First-principles data

r2SCAN meta-GGA run on TiTaN in Cmmm finished: magnetization M = 0.00 μ_B/atom
r2SCAN+U run on VMn3O6 in Cmc21 finished: magnetization M = 0.00 μ_B/atom
DFT (PBEsol) run on MoCu4Al3 in P4/mmm, on the lattice of MoRu4Al3 finished: magnetization M = 0.06 μ_B/atom
r2SCAN+rVV10 run on Ru3YB2 in P6/mmm finished: magnetization M = 0.00 μ_B/atom
r2SCAN meta-GGA run on IrRuCo in Cmcm finished: magnetization M = 0.00 μ_B/atom
DFT-LDA run on Ce2O2S in P-3m1, in the unit cell of Sm2O2S finished: magnetization M = 0.27 μ_B/atom
r2SCAN meta-GGA run on InCo2Mg2 in P4/mbm finished: magnetization M = 0.00 μ_B/atom
r2SCAN meta-GGA run on Fe5Si2B in I4/mcm finished: magnetization M = 0.00 μ_B/atom
r2SCAN+D3(BJ) run on VHf3S4Se4 in Pm, sheet, 2-layer slab finished: magnetization M = 0.09 μ_B/atom
r2SCAN meta-GGA run on ZrCrAgS4 in Imma finished: magnetization M = 0.00 μ_B/atom
r2SCAN meta-GGA run on Cu3AsO4 in I-42m finished: magnetization M = 0.00 μ_B/atom
SCAN+rVV10 run on tetrataenite (FeNi), [001]–[100] shear strain: +2.25% finished: magnetization M = 1.74 μ_B/atom [measured: unstrained Fe0.5Ni0.5 (alloy, Fm-3m): saturation moment per atom 1.56 μB (single crystal, 300 K, disordered, volume magnetization)]
r2SCAN meta-GGA run on Ag3Cl3F2 in Cm finished: magnetization M = 0.00 μ_B/atom
HSE06 hybrid DFT run on Cu3Ni12Co in P4/mmm finished: magnetization M = 0.69 μ_B/atom
r2SCAN+rVV10 run on C24H30N8NiO12 in P-1 finished: magnetization M = 0.03 μ_B/atom
r2SCAN meta-GGA run on Ta5VC6 in C2/m finished: magnetization M = 0.00 μ_B/atom